Computed values

r2SCAN+rVV10 gives BiCdO2I (space group P2_1/m, no. 11) an electron density-of-states effective mass of 0.64 mₑ, an effective density of states at the conduction band edge at room temperature of 1.3e+19 cm^-3, an E_CB2 − E_CB1 of 1.24 eV, a hole effective mass mh* of 1.6 mₑ, a density-of-states mass md* for holes of 1.8 mₑ and a valence-band effective DOS at room temperature of 5.9e+19 cm^-3.
HSE06 hybrid DFT predicts that Li3As (space group P6_3/mmc, no. 194) has a formation energy from the elements of -0.80 eV per atom. Experiment gives Li3As (P63/mmc) a formation enthalpy of -340 kJ/mol.
r2SCAN+rVV10 gives hexagonal C (0001)/HfGe2 (021) a work of separation per unit area of 0.339 J/m2, a minimum distance across the interface d_min of 3.30 Å and a ΔΦ (C relative to HfGe2) of -0.387 eV.
r2SCAN meta-GGA predicts that Mg4RuIrGe2 (space group P-6m2, no. 187) has an orbital-resolved DOS at EF for Ru 4d (eV⁻¹ per Ru atom) of 1.02, an orbital-resolved DOS at EF for Ir 5d (eV⁻¹ per Ir atom) of 0.56, an orbital-resolved DOS at EF for Ge 4s (eV⁻¹ per Ge atom) of 0.043 and an orbital-resolved DOS at EF for Ge 4p (eV⁻¹ per Ge atom) of 0.58.
r2SCAN meta-GGA gives a vacancy of N next to a vacancy of Si in Si2N2O (space group Cmc21) (remark: v_N–v_Si(-2) can rearrange into a lower defect; v_N–v_Si(-3) can rearrange into a lower defect; v_N–v_Si(-3) may not be converged; v_N–v_Si can rearrange into a lower defect) a trap level Et − Ev (-2/-3) of 2.98 eV.
r2SCAN meta-GGA gives La4GeSiN (space group Cmcm) a saturation magnetization of 0.020 T and a spin polarization at EF of 23 %.
HSE06 with spin–orbit coupling predicts that Sn4GeSe5 (space group I4, no. 79) has an undoped thermopower at room temperature with ∇T along a of -56 uV/K, an undoped thermopower at 600 K with ∇T along a of -9 uV/K, an undoped thermopower at 900 K with ∇T along a of 19 uV/K, a Seebeck coefficient Sc of the undoped material at room temperature of -137 uV/K, a Seebeck coefficient Sc of the undoped material at 600 K of -90 uV/K and a Seebeck coefficient Sc of the undoped material at 900 K of -64 uV/K.
DFT-LDA gives a (001) film of WPd4 (about 8 Å thick, with Pt for the outermost Pd) a work function φ of 5.66 eV.
derived from G₀W₀@HSE06 predicts that Sc4Ge4NO2F27 (space group Pm, no. 6) (start: HSE06) has a G0W0 correction to the HSE06 band gap of 3.12 eV.
r2SCAN meta-GGA predicts that NbMnNi14 (space group P4/mmm, no. 123) has a principal component of the electric field gradient at the niobium site of -2.32 ×10²¹ V/m², a ηQ(Nb) of 0.00, a Nb quadrupolar coupling constant CQ (absolute value) of 18.0 MHz, a frequency of the uppermost Nb NQR line of 2.99 MHz, a principal component of the electric field gradient at the manganese site of -0.72 ×10²¹ V/m² and a ηQ(Mn) of 0.00.
r2SCAN meta-GGA predicts that Mg4NiAu3 (space group P4/mmm, no. 123) has a number of electrons in occupied 3d states per Ni atom of 9.1, an occupied Ni 3d band center relative to the Fermi level of -1.45 eV, a number of electrons in occupied 5d states per Au atom of 9.8 and an occupied Au 5d band center relative to the Fermi level of -5.12 eV.
DFT (PBEsol) gives Sc3GeTe2 (space group P-3m1, no. 164) a lowest ω_opt(Γ) (< 0 if imaginary) of 93.25 cm^-1, a phonon-limited in-plane resistivity ρab at room temperature of 30.63 uOhm cm, a ρph(300 K) along c of 28.59 uOhm cm, an electron-phonon interaction constant lambda of 0.282 and an electron mean free path at room temperature of 7.061 nm.
PBEsol+SOC gives Mn4FePtNi4 (space group P4mm, no. 99) (+1.6% (001) biaxial strain) a net spin moment of 1.92 μB per atom.
r2SCAN meta-GGA predicts that a-Cu-Y (38 at.% Y, balance Cu) (remark: a learned potential made the glass) has a resistivity ρ at room temperature (Kubo-Greenwood) of 143 uOhm cm.
r2SCAN+rVV10 gives MgGa2I8 (space group C2/m, no. 12) a hull distance of 6 meV atom⁻¹, a cohesive energy Ec of 2.50 eV per atom, a theoretical density of 4.54 g cm⁻³ and a ΔHf (incl. SOC) of -0.709 eV per atom.
HISS predicts that the (0001) facet of Ir (space group P6_3/mmc, no. 194) (d_slab = 11.1 Å) has a work function φ of 5.81 eV. Measurements on Ir (fcc, Fm-3m) find a work function of 5.27 eV (298 K).
r2SCAN meta-GGA predicts that AgMoO3F (space group P2_1/m, no. 11) has a number of electrons in occupied 4d states per Ag atom of 9.8, a normalized first moment of the occupied Ag 4d projected density of states about the VBM of -1.19 eV, a number of electrons in occupied 4d states per Mo atom of 3.4, a normalized first moment of the occupied Mo 4d projected density of states about the VBM of -5.08 eV, a number of electrons in occupied 2p states per O atom of 4.7 and a normalized first moment of the occupied O 2p projected density of states about the VBM of -3.57 eV.
r2SCAN shifted to the HSE06 gap predicts that Sr2HfO4 (space group I4_1/acd, no. 142) has a no(589 nm) of 1.92 and an index of refraction along c at a wavelength of 589 nm of 1.96.
PBEsol+D3(BJ) gives InAl3As2Sb2 (space group Cm, no. 8) a conduction-band effective mass of 0.09 mₑ.
r2SCAN meta-GGA predicts that Zr6FeGa2 (space group P-62m) has a shear modulus G of 50.4 GPa, an elastic modulus (E) of 130 GPa, a Poisson ratio (ν) of 0.29, a theoretical density of 6.88 g cm⁻³, an inverse volume compressibility of 104 GPa and a universal anisotropic index of 0.02.
r2SCAN meta-GGA predicts that Y3Pd12Ag (space group P4/mmm) has an orbital-resolved DOS at EF for Y 4d (eV⁻¹ per Y atom) of 0.36, an orbital-resolved DOS at EF for Pd 4d (eV⁻¹ per Pd atom) of 0.61 and an orbital-resolved DOS at EF for Ag 4d (eV⁻¹ per Ag atom) of 0.14.
r2SCAN+rVV10 gives LaYGeSe (space group R3m) a bulk modulus of 67 GPa.
HSE06 hybrid DFT predicts that Lu2Pb2O7 (space group Fd-3m, no. 227) has a calculated smallest direct gap of 2.183 eV and a median optical transition energy of 8.434 eV.
r2SCAN meta-GGA predicts that Pt2Ag3Au3 (space group Immm) has a mean Pt Bader volume of 17.4 Å³, a mean Ag Bader volume of 15.0 Å³ and a mean Au Bader volume of 18.0 Å³.
r2SCAN+rVV10 gives a self-trapped hole in Y2MgSe4 (space group Fd-3m) (remark: no self-trapped carrier was found) a self-trapping energy of 0.00 eV.
PBEsol+SOC gives InGa2AlSb4 (space group P3m1, no. 156) (remark: doubtful: it includes the strain energy of another functional's geometry) a formation energy from the elements of -0.08 eV per atom.
r2SCAN meta-GGA gives Cu10Ge3 (space group P6_3, no. 173) a ρλ along the worst axis of 15.4 ×10⁻¹⁶ Ω m².
r2SCAN meta-GGA gives LuAlO3 (space group I4/mcm) a hull distance of 100 meV atom⁻¹, a cohesive energy Ec of 6.81 eV per atom and a theoretical density of 8.47 g cm⁻³. Experimentally, LuAlO3 (Pnma) has a density of 8.4 g/cm³ (298 K, Ce-activated).
HSE06 with spin–orbit coupling predicts that BaAgScSe2S (space group Cmcm, no. 63) has a relaxation-time-normalized electrical conductivity of the undoped crystal at 900 K of 6.2e-05 ×10¹⁸ per Ω m s.
HSE06 hybrid DFT predicts that Rb3UNp2S6 (space group C2/m, no. 12) has a calculated band-gap energy of 0.75 eV.
HSE06 hybrid DFT gives Pd8Au2Te (space group C2/m, no. 12) a calculated band-gap energy of 0.00 eV.
r2SCAN+rVV10 gives Pm-3m SmRh(110) on I41/amd SrCu2O2(100) (remark: this method failed a lab check: work of separation) a work of separation per unit area of 1.70 J/m2.